Computed values

At the r2SCAN + spin-orbit coupling level, Li₂VPN₄ (space group I4̄, tetragonal) shows a valence spin splitting of 9 meV and a conduction spin splitting of 0.00 meV.
At the r2SCAN + spin-orbit coupling level, SrNb2O4 (space group Pbcm) shows a undoped Seebeck coefficient (900 K) of 76 μV/K.
According to r2SCAN + spin-orbit coupling, valence-band holes in KLiSi₂O₅ (space group P2₁, monoclinic) (remark: The holes are so heavy that they may hop rather than move in bands, which the calculation assumes) has a highest power factor over relaxation time (300 K) of 7.4 ×10¹⁰ W/(m K² s), a highest power factor over relaxation time (600 K) of 7.2 ×10¹⁰ W/(m K² s) and a highest power factor over relaxation time (900 K) of 6.9 ×10¹⁰ W/(m K² s).
According to r2SCAN+U, Ba₂Ni(BO₃)₂ (space group C2/m, monoclinic) (at 600 K) has a frequency below which heat is carried (50%) of 64 cm-1 and a frequency below which heat is carried (90%) of 252 cm-1.
According to r2SCAN with HSE06 band edges, a Zn monovacancy in Zn₂SnO₄ (space group Cmmm, orthorhombic) (in the growth that favours it most) (remark: further charges may be stable) has a formation energy with Fermi level in mid gap of 2.42 eV.
According to r²SCAN, Sr₂PtGa₃ (space group P6̄m2, hexagonal) (remark: metallic, and in good metals electrons carry most of the heat) has a bulk over shear modulus of 2.06, a longitudinal sound speed of 3.78 km/s, a transverse sound speed of 2.05 km/s, a mean sound speed of 2.29 km/s, a Debye temperature of 233 K and a minimum lattice thermal conductivity of 0.51 W/(m K).
At the r2SCAN+rVV10 level, K₂RuCl₆ (space group C2/m, monoclinic) shows an energy above hull of 0.0 meV/atom, a cohesive energy of 3.37 eV/atom and a density of 2.90 g/cm³. In the lab, K2RuCl6 (Fm-3m) shows a density of 2.782 g/cm³.
According to r²SCAN, a neutral Si monovacancy in Ta₃Ni₂Si (space group Fd3̄m, cubic) (Si-rich) has a unrelaxed formation energy of 4.23 eV and a change of net moment of 0.0 μB.
At the PBEsol level, Mn2N (space group P-31m) (spins 120° order) shows a lattice constant a of 4.668 Å, a lattice constant c of 4.414 Å, a density of 7.410 g/cm³ and a mean distance to the nearest neighbour of 1.904 Å. When Mn2N (phase not stated) is measured, the density is 6.51 g/cm³ (X-ray).
At the r²SCAN level, the (111) facet of zinc-blende MnTe (remark: may be polar) shows a surface energy of 0.50 J/m².
According to vdW-DF2, Zn₂Si (space group Fm3̄m, cubic) (remark: without LO-TO splitting) has a highest zone-center phonon frequency of 142 cm⁻¹.
At the r2SCAN+U and HSE06 level, β-CoSO₄ shows an electronic permittivity of 2.88, an ionic permittivity of 4.65, a refractive index of 1.70, a birefringence of 0.015, a reflectance below the gap of 0.067 and an electronic polarisability of 6.31 Å³ per formula unit.
At the HSE06 level, Si on Hf's site next to Ta on Hf's site in HfZrO4 (space group Pc) (an ordered alloy) (remark: some electrons of Si_Hf–Ta_Hf(-2) may be the host's own; some electrons of Si_Hf(-2) may be the host's own) shows a binding energy (positive if they attract) (Si_Hf(-2) + Ta_Hf(0) → Si_Hf–Ta_Hf(-2)) of 0.19 eV.
At the r2SCAN+rVV10 shifted to the HSE06 gap level, CsInP₂S₇ (space group C2, monoclinic) shows a refractive index at 589 nm (perpendicular to the ab plane) of 2.25, a refractive index at 589 nm (along b) of 2.33 and a refractive index at 589 nm (along a) of 2.37.
At the r²SCAN level, TiWCo₅Pt (space group Pmm2, orthorhombic) shows an elastic Debye temperature of 509.6 K.
According to r²SCAN, Cu2CdSiS4 (space group Pmn21) has a largest shear thickness coupling k2 of 1.7 %, a largest clamped film e31f of 0.33 C/m² and a largest harvesting figure of 1.3 GPa.